At the a search for surface states (r2SCAN) level, Cd7P10 [Fdd2] shows a calculated reach of empty surface states into the gap of 0.04 eV, a calculated reach of filled surface states into the gap of 0.00 eV and a calculated part of the gap that surface states fill of 0.04 eV.